When magnesium selenide (MgSe₂) (Pnnm, #58) is calculated with r2SCAN meta-GGA, the slope of E_g versus pressure is 11.4 meV/GPa, the calculated dE_g/d ln V is -0.60 eV, the calculated rate of change of the minimum vertical gap with the natural logarithm of volume is 0.92 eV and the bulk modulus is 52.7 GPa. We ran r2SCAN+U on samarium iron oxide (Sm₃Fe₅O₁₂) (Ia-3d, #230) (remark: 4f levels left out; 4f moments left out) and found that its slope of E_g versus pressure is -8.5 meV/GPa, its calculated dE_g/d ln V is 1.39 eV, its calculated rate of change of the minimum vertical gap with the natural logarithm of volume is 1.99 eV, its d ln μ/d ln V of the magnetic moment μ is 0.10 and its bulk modulus is 164 GPa.